First-principles data

[r²SCAN] BaF6Te [C2/m, monoclinic]: shortest Te–F bond length = 2.08 angstrom, shortest Ba–F bond length = 2.60 angstrom
[r²SCAN] NASICON-type CdO24P6Zr4: shortest P–O bond length = 1.52 angstrom, shortest Zr–O bond length = 2.01 angstrom, shortest Cd–O bond length = 2.37 angstrom
[r²SCAN] GaMg2Ni2 [Immm, orthorhombic]: shortest Ni–Ga bond length = 2.35 angstrom, shortest Mg–Ni bond length = 2.70 angstrom
[r²SCAN] TaNbO5 [P21/c]: shortest Ta–O bond length = 1.83 angstrom, shortest Nb–O bond length = 1.88 angstrom
[r²SCAN+rVV10] C14H16N2S4 [C2/c, monoclinic]: shortest C–H bond length = 1.08 angstrom, shortest C–N bond length = 1.28 angstrom, C–C nearest-neighbor distance = 1.39 angstrom, shortest C–S bond length = 1.74 angstrom
[r²SCAN+rVV10] CdI6Np [P-31m, trigonal]: shortest Cd–I bond length = 3.00 angstrom, shortest Np–I bond length = 3.00 angstrom
[r²SCAN+rVV10] BeI4K2 [P21/m, monoclinic]: shortest Be–I bond length = 2.42 angstrom, shortest K–I bond length = 3.44 angstrom
[r²SCAN] SrPd4Ga8 [I4/mmm]: Ga–Ga nearest-neighbor distance = 2.61 angstrom, shortest Pd–Ga bond length = 2.62 angstrom, shortest Sr–Ga bond length = 3.13 angstrom
[r²SCAN+rVV10] Bi2Mg2Pb [P-3m1, trigonal]: shortest Mg–Bi bond length = 2.94 angstrom, shortest Pb–Bi bond length = 3.35 angstrom
[r²SCAN+rVV10] ZnGa2Te2Se2 [P1]: shortest Ga–Se bond length = 2.43 angstrom, shortest Zn–Se bond length = 2.46 angstrom, shortest Ga–Te bond length = 2.61 angstrom
[r²SCAN] Ag2AlAu8 [C2/m, monoclinic]: shortest Au–Al bond length = 2.75 angstrom, Au–Au nearest-neighbor distance = 2.81 angstrom, shortest Ag–Au bond length = 2.88 angstrom
[r²SCAN] Ni4Zn [I4/m]: Ni–Ni nearest-neighbor distance = 2.45 angstrom, shortest Ni–Zn bond length = 2.48 angstrom
[r²SCAN+U+rVV10] Cl9Cs3LiV2 [C2/m, monoclinic]: shortest V–Cl bond length = 2.39 angstrom, shortest Li–Cl bond length = 2.60 angstrom, shortest Cs–Cl bond length = 3.52 angstrom
[r²SCAN] Si6Tc7U4 [Im-3m, cubic]: shortest Tc–Si bond length = 2.56 angstrom, shortest U–Tc bond length = 2.90 angstrom
[r²SCAN] BaSr2Al6 [P6/mmm]: Al–Al nearest-neighbor distance = 2.57 angstrom, shortest Sr–Al bond length = 3.61 angstrom, shortest Ba–Al bond length = 3.63 angstrom
[r²SCAN] TiZnAl [P-6m2]: shortest Zn–Al bond length = 2.45 angstrom, shortest Ti–Zn bond length = 2.86 angstrom